Calculated properties

PBEsol gives HfO2: monoclinic HfO2 with 1 F, 3 O and 1 Si added, and 1 Hf removed, in charge state −1, structure 1189ac an energy from the start of -2.13 eV.
PBEsol predicts that MoS2: monolayer MoS2 with 3 O and 1 Si added, structure f7639e has an energy from the start of -0.45 eV.
PBEsol gives Ge: germanium with 2 O and 1 Si added, structure 567f3b an energy from the start of 0.79 eV.
PBEsol predicts that GaN: GaN with 1 C, 1 Mg and 1 H added, and 2 Ga removed, in charge state +1, structure b24414 has an energy from the start of -1.33 eV.